formula  space group  functional  result
Tb3Ni13B2  P6/mmm  DFT-r2SCAN  unscreened plasma energy of free electrons 2.64 eV; lowest plasmon 14.44 eV; plasmonic quality −ε1/ε2 at 633 nm 0.23; sunlight absorbed by an opaque piece 35 %; daylight through a 10 nm film 20 %; width of hyperbolic range 0.00 eV
SmZn5  P6/mmm  DFT-r2SCAN  unscreened plasma energy of free electrons 4.85 eV; least unscreened plasma energy over polarisations 4.57 eV; lowest plasmon 12.81 eV; sunlight absorbed by an opaque piece 41 %; daylight through a 10 nm film 19 %; width of hyperbolic range 0.00 eV
Ca3Zn4Si2  C2/m  DFT-r2SCAN  unscreened plasma energy of free electrons 3.85 eV; least unscreened plasma energy over polarisations 3.16 eV; lowest plasmon 13.02 eV; plasmonic quality −ε1/ε2 at 633 nm 0.27; sunlight absorbed by an opaque piece 45 %; daylight through a 10 nm film 29 %
HfZr4N  C2/c  DFT-r2SCAN  unscreened plasma energy of free electrons 2.20 eV; least unscreened plasma energy over polarisations 1.71 eV; lowest plasmon 17.15 eV; sunlight absorbed by an opaque piece 43 %; daylight through a 10 nm film 21 %; width of hyperbolic range 0.00 eV
Rh2Zn3Ga2  C2/m  DFT-r2SCAN  unscreened plasma energy of free electrons 4.37 eV; least unscreened plasma energy over polarisations 3.31 eV; lowest plasmon 15.91 eV; sunlight absorbed by an opaque piece 47 %; daylight through a 10 nm film 27 %; width of hyperbolic range 0.00 eV
Ru2GaAs  P4/mmm  DFT-r2SCAN  unscreened plasma energy of free electrons 6.30 eV; least unscreened plasma energy over polarisations 5.36 eV; lowest plasmon 22.29 eV; sunlight absorbed by an opaque piece 44 %; daylight through a 10 nm film 20 %; width of hyperbolic range 0.00 eV
SrMgPd2Zn2  P-3m1  DFT-r2SCAN  unscreened plasma energy of free electrons 5.78 eV; least unscreened plasma energy over polarisations 4.11 eV; lowest plasmon 6.62 eV; plasmonic quality −ε1/ε2 at 633 nm 0.51; sunlight absorbed by an opaque piece 28 %; daylight through a 10 nm film 36 %
Zr3Pd7  C2/m  DFT-r2SCAN  unscreened plasma energy of free electrons 2.72 eV; least unscreened plasma energy over polarisations 1.50 eV; lowest plasmon 9.88 eV; sunlight absorbed by an opaque piece 46 %; daylight through a 10 nm film 18 %; width of hyperbolic range 0.00 eV
PrNiZn  P-62m  DFT-r2SCAN  unscreened plasma energy of free electrons 3.65 eV; least unscreened plasma energy over polarisations 3.14 eV; lowest plasmon 12.64 eV; plasmonic quality −ε1/ε2 at 633 nm 0.00; sunlight absorbed by an opaque piece 36 %; daylight through a 10 nm film 20 %
Pt2MnIn  I4/mmm  DFT-r2SCAN  unscreened plasma energy of free electrons 6.02 eV; least unscreened plasma energy over polarisations 4.80 eV; plasmonic quality −ε1/ε2 at 633 nm 0.03; sunlight absorbed by an opaque piece 41 %; daylight through a 10 nm film 28 %; width of hyperbolic range 0.00 eV
GdRuGa3  Pm-3m  DFT-r2SCAN  unscreened plasma energy of free electrons 3.29 eV; lowest plasmon 15.40 eV; sunlight absorbed by an opaque piece 46 %; daylight through a 10 nm film 20 %; mean interband ε2 from 800 to 2500 nm 26
Ca2Al3Si  R-3m  DFT-r2SCAN  unscreened plasma energy of free electrons 4.98 eV; least unscreened plasma energy over polarisations 4.70 eV; lowest plasmon 13.90 eV; plasmonic quality −ε1/ε2 at 633 nm 0.28; sunlight absorbed by an opaque piece 38 %; daylight through a 10 nm film 21 %